Computed values

Crystal & Space group & Theory & Remark & Result \\
\hline
HfVZrCrN4 & Pmm2, orthorhombic & r²SCAN & another spin order may be lower & magnetic moment 4.71 μB per formula unit \\
FeNi3 & P63/mmc, hexagonal & GGA-PBE & - & total magnetic moment 4.77 μB per formula unit \\
L21 MnRh2Al & - & r²SCAN+SOC & other calculations of this phase find no net moment & total spin moment per formula unit 4.35 μB \\
Sc23RhTe12S24 & Pmm2, orthorhombic & HSEsol & - & magnetic moment 0.00 μB/formula unit \\
disodium tetrachloromercurate & Pbam, orthorhombic & r²SCAN & - & magnetic moment per formula unit 0.00 μB \\
Li2ZnSiTe4 & I-4 & r²SCAN+rVV10 & - & magnetic moment per formula unit 0.00 μB \\
Co2Ir & I4/mcm, tetragonal & GGA-PBEsol & another spin order may be lower & total magnetic moment 3.51 μB per formula unit \\
MgPt2O4(OH)2 & P63/m & r²SCAN & - & magnetic moment 0.00 μB per formula unit \\